Computed values

formula; space group; functional; calculated energy gap [eV]
C16H12N2O8Zn; Fdd2; HSE06; 4.18